DFT results

YCuSn (P63mc), (10-12) surface; r2SCAN (remark: on the Cu side of (10−12), C next to Y, H to Cu and Y); r2SCAN activation energy for dissociation of adsorbed CH4 0.92 eV; r2SCAN E_act for surface dissociation of CH4 (gas-phase initial state) 0.677 eV; transition-state energy ETS for dissociative adsorption of CH4 (r²SCAN) 0.68 eV
IrMnCa2O6 (P21/c); r2SCAN+U; C11 205 GPa; C12 83.3 GPa; C13 98.3 GPa; C22 204 GPa; C23 93.9 GPa; C33 295 GPa
ordered Zr0.5Ti0.5NiCuIn (P-4m2); MACE-MPA-0 (machine-learned potential); Hill shear modulus 55.20 GPa; VRH Young's modulus 145.3 GPa; C11 228.7 GPa; C12 54.90 GPa; C13 111.7 GPa; C33 168.3 GPa
Rb3KZn2Sn2 (Pm); r2SCAN; V/N 38.5 Å^3/atom